Calculated properties

- ordered Ta0.75Nb0.25W (Pmmm): r2SCAN volume of the conventional unit cell 134.5 Å³, number of atoms in the cell 8, volume per atom 16.81 Å³
- AgSb (P4/mmm): r2SCAN volume of the conventional unit cell (Z = 1) 45.14 Å³
- Si-III: MACE-MPA-0 (machine-learned potential) volume of the conventional unit cell 294.5 Å³, number of atoms in the cell 16
- MnAuP (P-62m): SevenNet-l3i5 (machine-learned potential) (remark: doubtful: it relaxed to a cell whose proportions differ from the given one's by over 8%) volume of the conventional unit cell 146.7 Å³, number of atoms in the cell 9
- K2CaCu2Br6 (C2/m): r²SCAN+rVV10 volume of the conventional unit cell 667.9 Å³, number of atoms in the cell 22, volume per atom 30.36 Å³
- B2 RhAl (Pm-3m): mBEEF volume of the conventional unit cell (Z = 1) 26.01 Å³
- ZnB2I8 (P-3m1): PBE+D3(BJ) volume of the conventional unit cell 420.7 Å³, number of formula units Z 1
- PbTaSe2 (P-6m2): r2SCAN volume of the conventional unit cell (4 atoms) 93.72 Å³, volume per atom 23.43 Å³
- Co21Sn2B6 (Fm-3m): PBEsol volume of the conventional unit cell 1133 Å³, number of formula units Z 4, volume per atom 9.770 Å³
- KBe4P3 (P4/mmm): r2SCAN volume of the conventional unit cell (Z = 1) 125.7 Å³, volume per atom 15.71 Å³
- YbAu2 (P6/mmm): LAK volume of the conventional unit cell (Z = 1) 68.62 Å³, volume per atom 22.87 Å³
- Pt4PdAu (P4/mmm): EAM (force field) volume of the conventional unit cell (Z = 1) 92.05 Å³
- La8Ge5Se (I-4): r2SCAN volume of the conventional unit cell (Z = 2) 817.6 Å³
- Mn3PtNi2 (Pmma): PBEsol volume of the conventional unit cell 153.2 Å³, number of atoms in the cell 12
- BiZnInS4 (Imma): r2SCAN volume of the conventional unit cell 651.8 Å³, number of atoms in the cell 28
- ordered Cu3Al0.5Ga0.5 (Pmm2): PET-OMAD-S (machine-learned potential) volume of the conventional unit cell 95.86 Å³, number of atoms in the cell 8